BaSr₄Au₂O₈ (space group #139), for T = 300 K | r²SCAN | κ_ph ∥ a 3.8 W/(m K) | κ_L along b 3.8 W/(m K) | κ_L along c 4.6 W/(m K)
Sr₇Pb₂B₂N₄ (space group #129), elements: metals | r²SCAN+rVV10 (remark: another defect is cheaper) | lowest energy change on exchanging the positions of two dissimilar atoms 2.17 eV
LaMgON (space group #29) | r²SCAN (remark: signs depend on the cell's orientation) | piezoelectric strain coefficient d15 -6.5 pC/N | piezoelectric strain coefficient d24 -8.1 pC/N | piezoelectric strain coefficient d31 -12.5 pC/N | piezoelectric strain coefficient d32 -13.8 pC/N | piezoelectric strain coefficient d33 25.0 pC/N
TiCoSi (space group P63mc) | HSEsol | calculated band gap E_g 0.0 eV
Pt(111)/LaPO₄(010) (monazite type) interface | r²SCAN+rVV10 | interfacial distance 2.11 angstrom
ordered Na₀.₅Li₀.₅VMoO₆ (space group #8) | HSE06 | calculated band gap E_g 4.1 eV
Fm-3m LaN(100) on Pnma YScO3(100) | r²SCAN+rVV10 | work of separation W_sep 1.04 J/m^2 | d_min (film–substrate) 2.26 angstrom | dipole potential step across the interface -0.699 eV
Y₅FeTe₄ (space group #87) | PBEsol | average DOS within approximately ±0.4 eV of the Fermi level 0.664 states/eV per atom